Simulation summary

At the optB86b-vdW level, Sr₂Pd₂FeRuGe₄ (#21) shows a volume of the unit cell of 380.0 Å³ and a number of atoms in the cell of 20. At the r2SCAN+D3(BJ)-ATM level, CsRb₄I₅ (#71) shows a volume of the unit cell of 1022 Å³, a number of formula units Z of 2 and a volume per atom of 51.11 Å³. According to r²SCAN, Hf₂Ni₃Si₄ (#64) has a volume of the unit cell (36 atoms) of 477.4 Å³. According to r2SCAN+rVV10, Ca₂PI (#166) has a volume of the unit cell (hexagonal axes, 12 atoms) of 350.5 Å³. According to MACE-MPA-0 (machine-learned potential), D024 HfPd₃ (#194) has a volume of the unit cell of 258.8 Å³ and a number of formula units Z of 4. At the GGA-PBEsol level, BaTiTe3 (P3m1) shows a volume of the unit cell of 161.9 Å³ and a number of atoms in the cell of 5. At the r2SCAN+D3(BJ) level, AgF₃ (#12) shows a volume of the unit cell of 229.1 Å³, a number of atoms in the cell of 16 and a volume per atom of 14.32 Å³. At the optB88-vdW level, C (#166) shows a volume of the unit cell (hexagonal axes) of 108.7 Å³ and a number of atoms in the cell of 12. At the r2SCAN+rVV10 level, Sc₂Si₂N₄Se (#38) shows a volume of the unit cell (Z = 4) of 487.4 Å³. At the r2SCAN+U level, Na₂NiFeO₄ (#7) shows a volume of the unit cell (Z = 2) of 163.7 Å³ and a volume per atom of 10.23 Å³. At the GGA-PBE level, AgIn (#221) shows a volume of the unit cell of 43.53 Å³ and a number of formula units Z of 1. At the r²SCAN level, KAlHf₂O₆ (#38) shows a volume of the unit cell (Z = 2) of 275.2 Å³. At the r²SCAN level, Ba₂Ca₂TlAs (#99) shows a volume of the unit cell of 217.0 Å³, a number of formula units Z of 1 and a volume per atom of 36.17 Å³. According to r²SCAN, W₂MoN₆ (#141) has a volume of the unit cell (36 atoms) of 919.1 Å³. According to PET-MAD-S 1.6 (machine-learned potential), Nb3W5 (Im-3m) has a volume of the unit cell of 267.3 Å³, a number of formula units Z of 2 and a volume per atom of 16.71 Å³. According to GGA-PBEsol, Au₅GeSb (#123) has a volume of the unit cell (7 atoms) of 132.8 Å³.